DFT (PBE) run on Y5Au2Sb (I4/mcm) finished: unit cell volume = 856.6 Å³, number of atoms in the cell = 32, volume per atom = 26.77 Å³
r2SCAN meta-GGA run on intermetallic La₆MgAl₅ (Cmmm, #65) finished: unit cell volume (Z = 2) = 679.0 Å³
DFT (PBEsol) run on intermetallic WFePt₂ (I4/mmm, #139) finished: unit-cell volume = 112.3 Å³, number of atoms in the cell = 8
AM05 run on Nb2AlC MAX phase (P63/mmc) finished: volume of the conventional unit cell (8 atoms) = 114.0 Å³
DFT (PBE) run on CoPd (P-6m2) finished: unit cell volume (2 atoms) = 26.90 Å³
r2SCAN+rVV10 run on C7H8O3S (P212121) finished: unit cell volume = 698.4 Å³, number of atoms in the cell = 76, volume per atom = 9.190 Å³
DFT (PBEsol) run on Pb₂MgN₆Ge₆O₆ (R3̄, #148) finished: unit cell volume (hexagonal axes) = 987.8 Å³, number of formula units Z = 3
r2SCAN meta-GGA run on intermetallic TiNbMoCu (F4̄3m, #216) finished: unit cell volume = 248.3 Å³, number of atoms in the cell = 16